First-principles data

Within r2SCAN+rVV10, Pt3Au2 (P-3m1) (+2% biaxial strain in the (11-20) plane) is found to have a N(E) within ~0.2 eV of E$_F$ of 0.866 states/eV per atom.

Within HSE06 + SOC, electrons in BaP3 (C2/m) is found to have a S (900 K, doping 1e+18 cm⁻³) of -566 uV/K, a S (900 K, doping 1e+19 cm⁻³) of -377 uV/K and a S (900 K, doping 1e+20 cm⁻³) of -187 uV/K.